Computed values

Calculations on HgZnTe2 (P-4m2) (at 300 K) with r2SCAN+rVV10 yield a phonon thermal conductivity along the a axis of 1.7 W/m·K, a κL,b of 1.7 W/m·K and a lattice thermal conductivity along the c axis of 1.1 W/m·K. With r2SCAN+U+rVV10, we obtain for AgCoF6 (P-1) (at 300 K) a phonon thermal conductivity along the a axis of 4.5 W/m·K, a κL,b of 3.0 W/m·K and a lattice thermal conductivity along the c axis of 5.6 W/m·K. With r²SCAN, we obtain for BaLa2ZnO5 (I4/mcm) a shear elastic modulus of 59 GPa and a Young's modulus E of 152 GPa. Calculations on Cd3Zn2STe4 (Cm) with Stillinger-Weber (force field) yield a frequency of the lowest Γ-point optical mode (negative values denote imaginary frequencies) of 57.53 1/cm.